Computed values

With HSE, we obtain for C incorporated on the O site in melt-quenched amorphous O-La-Hf (18.2 at.% La and 18.2 at.% Hf, balance O) (mean value for the sites sampled) (remark: this method missed its lab check; a learned potential made the glass) a vertical transition level (+2 → +1) relative to the valence band maximum of 4.16 eV, a vertical defect level below E_c, charge state +2 to +1 of 1.17 eV, a vertical transition level (+1 → +2) relative to the valence band maximum of 1.72 eV, a vertical defect level below E_c, charge state +1 to +2 of 3.62 eV, a vertical transition level (+1 → 0) relative to the valence band maximum of 4.44 eV and a vertical defect level below E_c, charge state +1 to 0 of 0.89 eV.

With HSE, we obtain for an Ag interstitial in melt-quenched amorphous O-Ti (33.3 at.% Ti, balance O) (mean value for the sites sampled) (remark: this method missed its lab check; a learned potential made the glass; only 2 of 6 sites gave a value) a vertical transition level (0 → +1) relative to the valence band maximum of 2.76 eV and a vertical defect level below E_c, charge state 0 to +1 of 1.45 eV.

Calculations on As incorporated on the Al site in melt-quenched amorphous O-Zr-Al (18.2 at.% Zr and 18.2 at.% Al, balance O) (mean value for the sites sampled) with HSE (remark: this method missed its lab check; a learned potential made the glass) yield a vertical transition level (-1 → 0) relative to the valence band maximum of 2.47 eV and a vertical defect level below E_c, charge state -1 to 0 of 2.81 eV.

Calculations on Sn incorporated on the In site in melt-quenched amorphous O-In-Ga-Zn (14.3 at.% In, 14.3 at.% Ga and 14.3 at.% Zn, balance O) (mean value for the sites sampled) with HSE (remark: this method missed its lab check; a learned potential made the glass; only 1 of 6 sites gave a value) yield a vertical transition level (0 → -1) relative to the valence band maximum of 2.94 eV and a vertical defect level below E_c, charge state 0 to -1 of -0.24 eV.

Calculations on Y on Hf's site in amorphous HfAl2O5 (mean over sites) with HSE (remark: this method missed its lab check; a learned potential made the glass) yield a vertical transition level (0 → -1) relative to the valence band maximum of 2.68 eV and a vertical defect level below E_c, charge state 0 to -1 of 3.10 eV.

With HSE, we obtain for Zr incorporated on the Al site in melt-quenched amorphous Al-N (50 at.% N, balance Al) (mean value for the sites sampled) (remark: this method missed its lab check in oxides; a learned potential made the glass) a vertical transition level (0 → +1) relative to the valence band maximum of 1.93 eV and a vertical defect level below E_c, charge state 0 to +1 of 1.63 eV.

With HSE, we obtain for a C interstitial in melt-quenched amorphous O-Ta (28.6 at.% Ta, balance O) (mean value for the sites sampled) (remark: this method missed its lab check; a learned potential made the glass; only 2 of 6 sites gave a value) a vertical transition level (+3 → +2) relative to the valence band maximum of 3.87 eV, a vertical defect level below E_c, charge state +3 to +2 of 0.98 eV, a vertical transition level (0 → -1) relative to the valence band maximum of 4.84 eV and a vertical defect level below E_c, charge state 0 to -1 of 0.01 eV.

Calculations on W on Si's site in amorphous Si4O5N2 (mean over sites) with HSE (remark: this method missed its lab check in oxides; a learned potential made the glass; HSE06 spreads holes too much in silica; often inside a band) yield a vertical transition level (+1 → +2) relative to the valence band maximum of -0.69 eV and a vertical defect level below E_c, charge state +1 to +2 of 6.14 eV.